First-principles data

SrMg3Pd (#221); r²SCAN; R at λ = 450 nm: 52 %; R at λ = 550 nm: 53 %; R at λ = 633 nm: 50 %; R at λ = 650 nm: 50 %
Mg5Pd6Au (#71); r²SCAN; R at λ = 450 nm: 55 %; R at λ = 550 nm: 59 %; R at λ = 633 nm: 64 %; R at λ = 650 nm: 65 %